Calculated properties

| Crystal | Space group | Theory | Cell volume V (8 atoms) [Å³] | Volume per atom [Å³] |
|---|---|---|---|---|
| galena (PbS) | Fm-3m | r2SCAN | 211.4 | 26.42 |